* FeMn (Pmma): r²SCAN + SOC magnetic anisotropy constant 0.98 MJ/m³, magnetic anisotropy energy 0.082 meV per magnetic atom
* PdCrF6 (P-1): r²SCAN + SOC magnetic anisotropy constant 0.28 MJ/m³, magnetic anisotropy energy 0.085 meV per magnetic atom
* NiRh9Ir2 (P4/mmm): r²SCAN + SOC magnetic anisotropy constant -0.22 MJ/m³, magnetic anisotropy energy -0.23 meV per magnetic atom
* Al2Ir2NiCrZr2 (P-4m2): r²SCAN + SOC magnetic anisotropy constant 2.39 MJ/m³, magnetic anisotropy energy 0.93 meV per magnetic atom, spin magnetisation 0.19 T